DFT results

With HSE, we obtain for KAgMgCl6 (C2) a calculated direct band gap of 1.30 eV and a calculated band gap with SOC of 1.22 eV.
With r²SCAN shifted to the HSE06 gap, we obtain for K<sub>2</sub>Cm<sub>2</sub>Ti<sub>3</sub>O<sub>10</sub> (I4/mmm) a n<sub>⊥c</sub> (λ = 589 nm) of 2.18 and a refractive index along the c axis at 589 nm of 2.22.
Calculations on YMgPd<sub>4</sub>Ga<sub>2</sub> (R-3m) with r²SCAN yield an interband ε<sub>2</sub> at 3 eV of 7.4 and an interband ε<sub>2</sub> at 5 eV of 6.9.
Calculations on SrYNi<sub>2</sub>In<sub>4</sub> (Amm2) with r²SCAN yield a number of 4d electrons per yttrium atom in filled states of 2.0, an occupied Y 4d band center relative to the Fermi level of -2.16 eV, a number of 3d electrons per nickel atom in filled states of 9.0, an occupied Ni 3d band center relative to the Fermi level of -1.60 eV, a number of 5s electrons per indium atom in filled states of 1.2 and an occupied In 5s band center relative to the Fermi level of -5.79 eV.
Calculations on Fe<sub>13</sub>Ga<sub>9</sub> (C2/m) with r²SCAN yield a resistivity–mean free path product along the worst axis of 20.2 ×10⁻¹⁶ Ω m² and a charge-current spin polarization P<sub>j</sub> of 88 %.
Calculations on TlAg<sub>2</sub>CoF<sub>8</sub> (P2/m) with HSE yield a calculated direct band gap of 2.28 eV and a calculated band gap with SOC of 2.22 eV.
Calculations on CaGa<sub>2</sub>Se<sub>2</sub>Te<sub>2</sub> (Cccm) with r²SCAN yield a lowest q = 0 optical phonon frequency ν<sub>opt</sub> (minus sign if imaginary) of 35.27 cm-1, a directionally averaged lattice thermal conductivity κ<sub>L</sub> at room temperature of 0.877 W/(m·K) and a mean κ<sub>lat</sub> of the monoisotopic crystal at room temperature of 0.887 W/(m·K).
With r²SCAN+rVV10, we obtain for Rb<sub>3</sub>UNp<sub>3</sub>S<sub>8</sub> (R-3m) an energy above the convex hull of 14 meV/atom, a cohesive energy per atom of 5.09 eV atom⁻¹, a D<sub>calc</sub> of 5.36 g/cm^3 and a SOC-corrected formation energy of -1.841 eV atom⁻¹.
Calculations on Ca<sub>2</sub>Zn<sub>3</sub>Ga<sub>4</sub>Al (P-4m2) with r²SCAN yield an unscreened free-carrier plasma energy ħω_p of 5.43 eV, a minimum unscreened plasma energy over polarizations of 3.52 eV, a position of the lowest plasmon resonance of 13.18 eV, a solar absorptance at zero transmittance of 41 %, a daylight transmittance of a 10 nm film of 19 % and an energy width ΔE of the hyperbolic window of 0.00 eV.
With HSE, we obtain for Cs<sub>2</sub>Zr(IO<sub>3</sub>)<sub>6</sub> (R-3) a calculated band-gap energy of 4.76 eV.
With r²SCAN, we obtain for La2PdPtAl2 (Pmc21) a number of 5d electrons per lanthanum atom in filled states of 2.2, an occupied La 5d band center relative to the Fermi level of -2.59 eV, a number of 4f electrons per lanthanum atom in filled states of 0.2, an occupied La 4f band center relative to the Fermi level of -2.18 eV, a number of 4d electrons per palladium atom in filled states of 9.2 and an occupied Pd 4d band center relative to the Fermi level of -3.72 eV.
Calculations on a Zr<sub>6</sub>PtSb<sub>2</sub>(10-10) slab (P-62m) (Zr termination above Sb) with r²SCAN yield a vacuum work function of 3.94 eV.
Calculations on MgFe<sub>6</sub>As<sub>4</sub> (P-6m2) with r²SCAN yield a shear modulus G of 44.5 GPa, a modulus of elasticity of 116 GPa, a Poisson's coefficient ν of 0.30, a D<sub>calc</sub> of 6.97 g/cm^3, a bulk modulus −V(∂P/∂V) of 97.8 GPa and an A^U of 0.06.
Calculations on hole-type charge carriers in K<sub>2</sub>YF<sub>5</sub> (Pnma) with r²SCAN with spin–orbit coupling (remark: The holes are so heavy that they may hop rather than move in bands, which the calculation assumes) yield a Seebeck coefficient α for a doping density of 1e+18/cm³ at 600 K of 833 μV/K, a Seebeck coefficient α for a doping density of 1e+19/cm³ at 600 K of 635 μV/K, a Seebeck coefficient α for a doping density of 1e+20/cm³ at 600 K of 436 μV/K and a Seebeck coefficient α for a doping density of 1e+21/cm³ at 600 K of 237 μV/K.
With r²SCAN+rVV10, we obtain for C<sub>28</sub>H<sub>18</sub>Br<sub>4</sub>CuF<sub>2</sub>N<sub>2</sub>O<sub>2</sub> (C2) a mean atoms-in-molecules (AIM) basin volume for N of 12.7 Å3, a mean atoms-in-molecules (AIM) basin volume for H of 6.5 Å3, a mean atoms-in-molecules (AIM) basin volume for Cu of 11.3 Å3, a mean atoms-in-molecules (AIM) basin volume for C of 10.1 Å3, a mean atoms-in-molecules (AIM) basin volume for O of 13.5 Å3 and a mean atoms-in-molecules (AIM) basin volume for Br of 33.9 Å3.
Calculations on MnFe2Al (Fm-3m) with MS-B86bl (remark: not the ground state) yield a volume per atom of 11.1 A^3/atom.
With r²SCAN+rVV10, we obtain for Ba3Zn2Sb4 (C2/m) a shortest Zn–Sb bond length of 2.77 Å and a shortest Ba–Sb bond length of 3.38 Å.
Calculations on orthorhombic NdScO<sub>3</sub>(101) with a cubic Cu(100) overlayer with r²SCAN+rVV10 yield a shortest interatomic distance across the interface of 1.97 Å and a dipole-induced potential shift at the interface of 1.70 eV.
With r²SCAN, we obtain for Cu3V4Te8 (R3m) a spontaneous magnetization of 0.25 T and a spin polarization of the density of states at the Fermi level of 66 %.
Calculations on the (210) surface of CaCu2Al (Pna21) with GGA-PBEsol yield a vacuum work function of 3.44 eV.
With r²SCAN, we obtain for Sr3Sm2UN6 (C2/m) a hole mass 12° off the a-axis of 2.5 m_0, a hole effective mass along b of 4.3 m_0 and a hole eff. mass (12° from ab-plane normal) of 5.5 m_0.
As measured, AgInTe2 (I-42d) has an electronic permittivity of 6.48 (300 K, E perpendicular to [111]). As measured, AgInTe2 (chalcopyrite, I-42d) has a refractive index of 3.4. Calculations on AgInTe2 (I-42m) with r²SCAN yield a lowest q = 0 optical phonon frequency ν<sub>opt</sub> (minus sign if imaginary) of 33.31 cm-1, a mean clamped-ion dielectric constant of 7.683 and a direction-averaged n(0) of 2.772.
Calculations on Pb2Cd2S3Te (Cm) with HSE yield a calculated lowest direct band-gap energy E<sub>dir</sub> of 1.711 eV.
With r²SCAN, we obtain for CuPS3 (P42/mnm) a max. phonon frequency of 591 cm-1, a maximum longitudinal phonon frequency at the Gamma point of 591 cm-1, a phonon band centre of 255 cm-1, a Debye temp. (from avg. phonon frequency) of 490 K, a widest phononic band gap of 56 cm-1 and a vibrational zero-point energy of 47.5 meV/atom.